Calculated properties

| Formula | Space group | Case | Functional | LDA decomposition energy (compound minus competing-phase mixture) [meV atom⁻¹] |
|---|---|---|---|---|
| TiSn$_2$O$_4$ | P4$_2$/mbc | compare: mixture | LDA against the same mixture relaxed again | -5 |